{"formula": "Zn₄MgBa₂Ge₃", "sg": "No. 115", "xc": "r2SCAN meta-GGA", "magnitude of C_Q(Mg) [MHz]": 8.24, "frequency of the uppermost Mg NQR line [MHz]": 2.47}